Calculated properties

## trigonal Ti3Fe4SiTe2 in P3m1
r²SCAN results
r2SCAN electronic dielectric constant: 23.35